Simulation summary

Formula  Space group  Case  Theory  Surface formation energy [J/m^2]
CmSi2(112) surface  I4_1/amd  outermost layer Si, subsurface Cm  r²SCAN  0.8